- Zr(0001)/single-layer MoTe2 contact: r2SCAN+rVV10 work per unit area to rigidly separate the interface 1.557 J/m^2, sheet-to-surface distance 2.668 Å, WF of the contact 4.322 eV, sheet-induced vacuum level shift -0.081 eV
- NiSi2(111)/single-layer MoSe2 contact: r2SCAN+rVV10 work per unit area to rigidly separate the interface 0.379 J/m^2, sheet-to-surface distance 3.10 Å, WF of the contact 4.66 eV, sheet-induced vacuum level shift -0.133 eV
- Rh(100)/single-layer WSe2 contact: r2SCAN+rVV10 work per unit area to rigidly separate the interface 1.320 J/m^2, sheet-to-surface distance 2.353 Å, WF of the contact 5.197 eV, sheet-induced vacuum level shift -0.802 eV
- Td-MoTe2/single-layer WSe2 contact: r2SCAN+rVV10 work per unit area to rigidly separate the interface 0.273 J/m^2, sheet-to-surface distance 3.52 Å, WF of the contact 4.64 eV, sheet-induced vacuum level shift 0.0379 eV
- Sc(10-10)/single-layer SnSe contact: r2SCAN+rVV10 (remark: the sheet didn't stay whole) work per unit area to rigidly separate the interface 4.21 J/m^2, WF of the contact 3.67 eV, sheet-induced vacuum level shift 0.808 eV
- TiC(100)/single-layer GeSe contact: r2SCAN+rVV10 (remark: the sheet didn't stay whole) work per unit area to rigidly separate the interface 0.847 J/m^2, sheet-to-surface distance 2.85 Å, WF of the contact 4.64 eV, sheet-induced vacuum level shift 0.362 eV
- RuAl(110)/single-layer SnSe contact: r2SCAN+rVV10 (remark: the sheet didn't stay whole) work per unit area to rigidly separate the interface 3.011 J/m^2, sheet-to-surface distance 2.208 Å, WF of the contact 4.859 eV, sheet-induced vacuum level shift -0.518 eV
- monolayer BiOCl on ZrTe2: r2SCAN+rVV10 work per unit area to rigidly separate the interface 0.207 J/m^2, sheet-to-surface distance 3.419 Å, WF of the contact 5.032 eV, sheet-induced vacuum level shift -0.023 eV
- CoSi2(111)/single-layer GaSe contact: r2SCAN+rVV10 work per unit area to rigidly separate the interface 0.348 J/m^2, sheet-to-surface distance 3.11 Å, WF of the contact 5.24 eV, sheet-induced vacuum level shift -0.159 eV
- Ru(11-20)/single-layer α-In2Se3 (octahedral In down) contact: r2SCAN+rVV10 (remark: the sheet didn't stay whole) work per unit area to rigidly separate the interface 4.917 J/m^2, sheet-to-surface distance 1.307 Å, WF of the contact 4.461 eV, sheet-induced vacuum level shift -0.268 eV
- NbSe2/single-layer Bi2Se3 contact: r2SCAN+rVV10 work per unit area to rigidly separate the interface 0.270 J/m^2, sheet-to-surface distance 3.28 Å, WF of the contact 5.79 eV, sheet-induced vacuum level shift -0.193 eV
- VS2/single-layer antimonene contact: r2SCAN+rVV10 work per unit area to rigidly separate the interface 0.308 J/m^2, sheet-to-surface distance 3.228 Å, WF of the contact 5.669 eV, sheet-induced vacuum level shift -0.808 eV
- Ru(10-10)/single-layer SnS contact: r2SCAN+rVV10 work per unit area to rigidly separate the interface 2.809 J/m^2, sheet-to-surface distance 1.614 Å, WF of the contact 4.894 eV, sheet-induced vacuum level shift -1.199 eV
- monolayer SnSe on 1T-TaS2: r2SCAN+rVV10 work per unit area to rigidly separate the interface 0.354 J/m^2, sheet-to-surface distance 3.16 Å, WF of the contact 5.19 eV
- VS2/single-layer MoSe2 contact: r2SCAN+rVV10 work per unit area to rigidly separate the interface 0.320 J/m^2, sheet-to-surface distance 3.33 Å, WF of the contact 5.66 eV, sheet-induced vacuum level shift -0.363 eV
- Ti(0001)/single-layer GaS contact: r2SCAN+rVV10 (remark: the sheet didn't stay whole) work per unit area to rigidly separate the interface 6.83 J/m^2, sheet-to-surface distance 1.70 Å, WF of the contact 4.54 eV, sheet-induced vacuum level shift 0.710 eV